Calculations on Ni5Ge (Cmmm, orthorhombic) with PET-OMat-S (machine-learned potential) yield a mean atomic volume of 11.1 A^3/atom. With r²SCAN, we obtain for K3Tm(PO4)2 (P21/m) (at 300 K) a lattice contribution to the thermal conductivity parallel to a of 0.96 W/(m·K), a lattice thermal conductivity κl in the b direction of 1.6 W/(m·K) and a lattice thermal conductivity along the c axis of 1.4 W/(m·K). With r²SCAN, we obtain for Ca2Au8Sn (C2/m) a Re(ε) at 633 nm of -14 and an optical dielectric constant (imaginary part, 633 nm) of 16. Calculations on the (100) surface of Gd2CuO4 (I4/mmm) (3.9 Å film) with HSE06 yield a net magnetization of 2.14 μ_B/atom. With r²SCAN, we obtain for the (001) surface of Sc5ZrN4 (C2/m, monoclinic) a surface energy per unit area of 1.81 J m⁻². Calculations on ZnScInTe3 (Pnma) with HSE06 yield a theoretical energy band gap of 1.12 eV. With r2SCAN+U shifted to the HSE06 gap, we obtain for MgFe4(PO4)4 (P-1, triclinic) a static index of refraction (electronic only) of 1.66, an electronic contribution to the dielectric constant of 2.76, a real part of the complex refractive index at 589 nm of 1.70, a birefringence Δn at long wavelengths of 0.044, a Δn(589 nm) of 0.065 and a direct absorption onset at α = 1 μm⁻¹ of 2.64 eV. Calculations on KLi2PSe4 (I-42m) with r2SCAN+rVV10 yield a theoretical energy band gap of 1.70 eV. With HSE06, we obtain for Ga2B2As3Sb (R3m, rhombohedral) a theoretical energy band gap of 0.72 eV. Calculations on Ta2CrCo (P4/mmm, tetragonal) with PET-OMat-S (machine-learned potential) yield a mean atomic volume of 14.5 A^3/atom. Calculations on a film of PbBr2(001) on rhombohedral MoS2(0001) with r2SCAN+rVV10 yield a work of separation of 0.25 J m⁻², a d_min (film–substrate) of 3.30 Å and a potential step due to the interface dipole of -0.06 eV. Calculations on CrIr2Zn2 (I4/mmm) with r2SCAN + SOC yield a magnetic anisotropy constant K of 3.05 MJ/m³ and a magnetocrystalline energy of 1.3 meV per magnetic atom.